DFT-r2SCAN gives K₃HCl₂ in P3̄m1, No. 164 (+1.5% uniaxial strain along [11-20]) a lattice constant a of 4.322 Å, a lattice constant c of 10.58 Å, a density of 1.819 g/cm³, a mean distance to the nearest neighbour of 3.022 Å, a shortest distance from Cl to its first shell of neighbours of 3.117 Å and a longest distance from Cl to its first shell of neighbours of 3.126 Å.
DFT-r2SCAN predicts that Sr₃N₂ in R3̄c, No. 167 has a density of 4.29 g/cm³, an energy above competing phases of 37 meV/atom and a cohesive energy of 3.64 eV/atom.
DFT-r2SCAN gives Ag₃SiS₄ in Pmn2₁, No. 31 an elastic constant (C11) of 64.3 GPa, an elastic constant (C12) of 40.3 GPa, an elastic constant (C13) of 56.9 GPa, an elastic constant (C22) of 65.2 GPa, an elastic constant (C23) of 62.5 GPa and an elastic constant (C33) of 107 GPa.
DFT-r2SCAN gives Ba₃Ga₄ in Immm, No. 71 a bulk modulus of 28 GPa.
HSE06 fit to orders, Monte Carlo predicts that SrLaFeWO6 in P21/m (couplings: orders-hse06, transition: Néel, kelvin: 300) (remark: classical, and 269 K with the quantum factor) has a Néel temperature by the fit to orders in HSE06 of 113 K.
DFT-HSE06 gives Tl on Al's site in amorphous Al2O3 (mean over sites) (remark: this method missed its lab check; a learned potential made the glass) a vertical level above valence band (charge 0 to -1) of 5.23 eV, a vertical level below conduction band (charge 0 to -1) of 0.23 eV, a vertical level above valence band (charge -1 to 0) of 1.47 eV, a vertical level below conduction band (charge -1 to 0) of 4.00 eV, a vertical level above valence band (charge -1 to -2) of 4.51 eV and a vertical level below conduction band (charge -1 to -2) of 0.96 eV.
r²SCAN+U predicts that Pu3F8 in Pm-3m has a volume of 17.2 Å³ per atom.
DFT-r2SCAN gives Sc₅IrGa₂ in I4/mcm, No. 140 an interband ε2 (3 eV) of 11 and an interband ε2 (5 eV) of 7.6.
DFT-HSE06 predicts that C13H14N6O6 in P-1 has a calculated least direct gap of 4.13 eV and a calculated band gap with spin-orbit coupling of 4.12 eV.
DFT-r2SCAN predicts that Hf2NbBi in P4/mmm has an interband ε2 (3 eV) of 17 and an interband ε2 (5 eV) of 11.
DFT-HSE06 predicts that Ag₄CuCl₇ in Cm, No. 8 has a sizes of the largest moments within atomic spheres (Cu) of 0.67 μB, a sizes of the largest moments within atomic spheres (Cl) of 0.17 μB and a sizes of the largest moments within atomic spheres (Ag) of 0.16 μB.
DFT-HSE06 predicts that the TaPd (100) surface in P4/nmm, No. 129 (4.9 Å film) has a work function of 4.07 eV.
HSE06+BSE gives C5N4 in R3c (+3% biaxial strain in the (11-20) plane) a binding energy of the lowest direct exciton of 3.477 eV, an energy of the lowest bright exciton of 5.399 eV, an onset of strong absorption (10 per μm) of 5.283 eV, a reflectance at 589 nm of 5.804 % and a refractive index at 589 nm of 1.635.
DFT-r2SCAN predicts that Ba2H3Br in P-3m1 has a bulk modulus of 32 GPa.
r²SCAN+U predicts that NiSn(BO₃)₂ in R3̄, No. 148 has a shear modulus of 92 GPa and a Young's modulus of 236 GPa.
DFT-r2SCAN gives Ba₃Al₅ in P6₃/mmc, No. 194 a bulk modulus of 36 GPa.